Simulation summary

SnS (space group P212121) by SevenNet-0 (machine-learned potential) -> unit cell volume (Z = 8) 416.3 Å³, volume per atom 26.02 Å³
Ta₂N (space group P3̄m1, trigonal) by LDA -> unit cell volume (Z = 1) 38.79 Å³, volume per atom 12.93 Å³